Calculated properties

With r2SCAN meta-GGA, we obtain for tetragonal YCuAs2 (#129) a unit cell volume (8 atoms) of 149.5 Å³ and a volume per atom of 18.69 Å³.